Calculated properties

## IrI3 (R-3)
r²SCAN+rVV10 results
energy offset between the first and second valence bands: 0.11 eV

## monoclinic Y6Ag4AlGa (C2/m), under biaxial strain of +2.4% in the (010) plane
HSE06 hybrid DFT results
cell volume per atom: 24.7 Å3/atom